DFT results

[HISS] MgHgZn2Se4 in P-4m2, no. 115: lowest zone-center optical phonon frequency (negative if imaginary) = 34.71 cm^-1